Calculated properties

RbCuPtSe3 in P21/m
functional: r2SCAN+rVV10
interband transition threshold: 0.36 eV
solar absorptance α_s (opaque): 66 %
luminous transmittance T_lum for a 10 nm thin film: 48 %
spectral width of the hyperbolic regime: 0.07 eV
absorptive part ε_2 of the interband dielectric function averaged from 800 to 2500 nm: 5.0

Ir2Te3 in No. 167
functional: r²SCAN
interband transition threshold: 0.32 eV
solar absorptance α_s (opaque): 51 %
luminous transmittance T_lum for a 10 nm thin film: 23 %
spectral width of the hyperbolic regime: 0.00 eV
absorptive part ε_2 of the interband dielectric function averaged from 800 to 2500 nm: 15